Computed values

Compound & Symmetry & System & Method & Remark & Acceptor transition level of the defect above the valence band maximum (HSE06) [eV] & HSE06 energy separation between the deepest defect level and the nearest band edge [eV] \\
\hline
2H-tungsten(IV) selenide & - & W-site S & the study of a defect in HSE06 (with r²SCAN+rVV10's lattice and size correction) & - & 0.93 & 0.59 \\
Ge$_{4}$Te$_{3}$Se & R3m & Ge-site Tl & a hydrogen-like model (on r²SCAN+rVV10's band mass) & a hydrogen-like estimate & 0.00 & 0.00 \\
Ag$_{2}$ZnIn$_{2}$S$_{5}$ & Cm & Zn-site Na & the study of a defect in HSE06 (in r²SCAN's lattice) & - & 0.36 & 0.36 \\